1. rutile GeO2, -1% uniaxial strain along [001]: GW (G₀W₀@HSE06) theoretical minimum direct band gap 4.898 eV [measured: unstrained GeO2 (rutile, P42/mnm): band gap = 4.68 eV]
2. non-crystalline O66.67Zr33.33, substitutional niobium impurity at the zirconium site: HSE06 (remark: this method failed its lab check; a learned potential made the glass) standard deviation of the thermodynamic transition level ε(+1/0) with respect to the VBM, over sites 0.16 eV, standard deviation of the thermodynamic transition level ε(0/-1) with respect to the VBM, over sites 0.26 eV